BaMgO2 (space group P3121) by G₀W₀@r²SCAN, before the exciton -> calculated fundamental gap from G0W0 without electron–hole interaction 5.45 eV